## Y2Si2O7 (P21/m), electrons
HSE06 + SOC results
Seebeck coefficient at 900 K (doping 1e+18 per cm³): -579 μV/K
Seebeck coefficient at 900 K (doping 1e+19 per cm³): -382 μV/K
Seebeck coefficient at 900 K (doping 1e+20 per cm³): -195 μV/K
Seebeck coefficient at 900 K (doping 1e+21 per cm³): -66 μV/K

## Cl6 Cs2 Pb1 (Fm-3m), holes
r2SCAN + SOC results
Seebeck coefficient at 900 K (doping 1e+18 per cm³): 844 μV/K
Seebeck coefficient at 900 K (doping 1e+19 per cm³): 648 μV/K
Seebeck coefficient at 900 K (doping 1e+20 per cm³): 449 μV/K
Seebeck coefficient at 900 K (doping 1e+21 per cm³): 253 μV/K